crystal & space group & system & functional & remark & result \\
\hline
Zn3Hg2Se2Te3 & Imm2 & - & r2SCAN & - & calculated band gap 0.36 eV \\
EuMgH4 & Cmc21 & - & r2SCAN and HSE06 & - & electronic permittivity 4.68; ionic permittivity 7.34; refractive index 2.16; birefringence 0.055; reflectance below the gap 0.135; electronic polarisability 9.23 Å³ per formula unit \\
rhombohedral Ba2 Hf1 Ir1 O6 & R-3m & - & r2SCAN & - & field gradient's asymmetry (Hf) 0.00 \\
orthorhombic Ca1 Ge2 Pt1 & Cmcm & - & r2SCAN & - & colour CIELAB (L*) 74; colour CIELAB (a*) 1; colour CIELAB (b*) 5; colour CIELAB (C*) 5 \\
C12H8IN3 & P-1 & - & r2SCAN+rVV10 & - & electrons per atom (filled shells, C 2p) 2.8; band centre from the valence band top (filled shells, C 2p) -4.87 eV; electrons per atom (filled shells, H 1s) 0.7; band centre from the valence band top (filled shells, H 1s) -5.94 eV; electrons per atom (filled shells, N 2p) 3.2; band centre from the valence band top (filled shells, N 2p) -3.99 eV \\
monolayer PdSe$_{2}$ in contact with TaSe$_{2}$ & - & - & r2SCAN+rVV10 with HSE06 band edges & this method failed a lab check: a barrier's change between two contacts, against spectra & electron barrier 1.67 eV; hole barrier 0.571 eV \\
orthorhombic Ba1 S2 Te1 & Imm2 & - & r2SCAN and r2SCAN+rVV10 & - & highest polar longitudinal frequency 358 cm-1 \\
monoclinic Ba1 Br5 K1 Mn1 & C2/c & - & r2SCAN+U+rVV10 & - & other spins edge below the valence band top 0.18 eV; other spins edge above the conduction band bottom 0.36 eV \\
rhombohedral O2 Rb1 Sm1 & R-3m & Eu-on-Sm substitution & r2SCAN with HSE06 band edges & - & zero phonon line (hole capture at charge -1) 3.74 eV; relaxation energy (hole capture at charge -1) 0.92 eV; mean phonon energy (hole capture at charge -1) 50 meV; lower bound on the Huang Rhys factor (hole capture at charge -1) 18.3; classical barrier to nonradiative capture (hole capture at charge -1) 2.17 eV; emission peak if radiative (hole capture at charge -1) 2.82 eV \\
triclinic Ge1 Sc5 Se5 & P-1 & neutral Se vacancy defect (site 1 of 3), 33-atom cell & r2SCAN & - & mean outward shift of the defect site's first shell of neighbours 0.266 Å; largest shift of a host atom 0.274 Å \\
cubic Er3 In1 N1 & Pm-3m & - & r2SCAN & - & field gradient Vzz (In) 0.00 ×10²¹ V/m²; field gradient Vzz (N) 0.00 ×10²¹ V/m² \\
LiSCN & Pnma & (100) surface, ending in S over C & r2SCAN & - & outer atoms move out from slab middle (S) 0.07 Å \\